When Zr6N (P-31m) is calculated with DFT (r2SCAN), the Tc with μ* = 0.10 is 4.0 K and the Tc with μ* = 0.16 is 1.7 K. We ran DFT (PBEsol) on Ca2Ni12As7 (P-6) and found that its Tc with μ* = 0.10 is 0.87 K and its Tc with μ* = 0.16 is 0.16 K. We ran PBEsol with spin–orbit coupling on SrPdSn3 (I4mm) and found that its Tc with μ* = 0.10 is 0.38 K and its Tc with μ* = 0.16 is 0.00 K. When CaAu2Si2 (I4/mmm) is calculated with PBEsol with spin–orbit coupling, the Tc with μ* = 0.10 is 0.36 K and the Tc with μ* = 0.16 is 0.00 K. When Ti2Ta2In (I4/mmm) is calculated with DFT (r2SCAN), the Tc with μ* = 0.10 is 2.4 K and the Tc with μ* = 0.16 is 0.80 K. We ran PBEsol with spin–orbit coupling on Zr5CSb3 (P6_3/mcm) and found that its Tc with μ* = 0.10 is 4.6 K and its Tc with μ* = 0.16 is 2.0 K. When Pd5Cu4 (I4/mmm) is calculated with DFT (r2SCAN), the Tc with μ* = 0.10 is 0.00 K and the Tc with μ* = 0.16 is 0.00 K. When ZrNiBC (P4/nmm) is calculated with DFT (r2SCAN), the Tc with μ* = 0.10 is 7.0 K and the Tc with μ* = 0.16 is 2.8 K. We ran DFT (r2SCAN) on ZrCu4Ag (F-43m) and found that its Tc with μ* = 0.10 is 1.8 K and its Tc with μ* = 0.16 is 0.50 K. We ran PBEsol with spin–orbit coupling on tantalum diboride (I4_1/amd) and found that its Tc with μ* = 0.10 is 10 K and its Tc with μ* = 0.16 is 5.2 K. When 4H-gold (P6_3/mmc) is calculated with DFT (r2SCAN), the Tc with μ* = 0.10 is 0.00 K and the Tc with μ* = 0.16 is 0.00 K. When L12 YPd3 (Pm-3m) is calculated with DFT (r2SCAN), the Tc with μ* = 0.10 is 0.00 K and the Tc with μ* = 0.16 is 0.00 K. When TaMoC (P4/nmm) is calculated with PBEsol with spin–orbit coupling, the Tc with μ* = 0.10 is 14 K and the Tc with μ* = 0.16 is 9.5 K. We ran DFT (r2SCAN) on YCoSi2 (Cmcm) and found that its Tc with μ* = 0.10 is 2.0 K and its Tc with μ* = 0.16 is 0.54 K. When Mg6Al7 (R-3m) is calculated with DFT (r2SCAN), the Tc with μ* = 0.10 is 0.75 K and the Tc with μ* = 0.16 is 0.00 K. We ran DFT (r2SCAN) on Mg4Ir2GeSi (P-6m2) and found that its Tc with μ* = 0.10 is 0.00 K and its Tc with μ* = 0.16 is 0.00 K. We ran DFT (r2SCAN) on HfZr2N (Cmc2_1) and found that its Tc with μ* = 0.10 is 0.19 K and its Tc with μ* = 0.16 is 0.00 K. We ran PBEsol with spin–orbit coupling on ThNiIn (P-62m) and found that its Tc with μ* = 0.10 is 0.48 K and its Tc with μ* = 0.16 is 0.00 K. We ran DFT (r2SCAN) on La6As2P3Se (C2/m) and found that its Tc with μ* = 0.10 is 0.00 K and its Tc with μ* = 0.16 is 0.00 K. We ran DFT (r2SCAN) on YNiAl3 (Pnma) and found that its Tc with μ* = 0.10 is 0.00 K and its Tc with μ* = 0.16 is 0.00 K.